DFT results

Y3MgRh3Zn2 (Amm2) | r2SCAN | single-crystal elastic constant C11 134 GPa | single-crystal elastic constant C12 88.7 GPa | single-crystal elastic constant C13 85.8 GPa | single-crystal elastic constant C22 138 GPa | single-crystal elastic constant C23 68.1 GPa | single-crystal elastic constant C33 143 GPa
Ag3RhF8 (C222) | r2SCAN | single-crystal elastic constant C44 8.1 GPa | single-crystal elastic constant C55 8.7 GPa | single-crystal elastic constant C66 3.5 GPa